In$_4$IrNiBa$_2$ in Amm2, no. 38 by r2SCAN → worst-axis ρ$_{0λ}$ 23.7 ×10⁻¹⁶ Ω m²